First-principles data

Formula; Space group; measured; Functional; Remark; E_f [eV atom⁻¹]
C14 Laves phase TmRe2; -; -; r2SCAN; -; -0.34
CsRb2PuI8; P2/m; -; r²SCAN+U; -; -1.37
Hf4AgB6Bi; P3m1; -; PBEsol; -; -0.79
VPt8; I4/mmm; -; HSE06; doubtful: it includes the strain energy of another functional's geometry; -0.32
CoSn2Br6; C2/c; -; r²SCAN+U+rVV10; -; -0.71
K2CdF6; Fm-3m; -; LDA; -; -2.20
Na2MnGaF8; Cmmm; -; r²SCAN+U; -; -2.93
Ti2InSi; P4/mmm; -; r2SCAN; -; -0.41
Sr2CdSiF2; P63/mmc; -; r2SCAN; -; -2.24
Ti2MnPt; P4/mmm; -; r2SCAN; -; -0.61
C15 NbCo2; Fd-3m; formation enthalpy = -13.7 kcal/mol, or -0.198 eV/atom (298 K); revPBE+D3; -; -0.19
TlV2S4; Imm2; -; r2SCAN; -; -0.99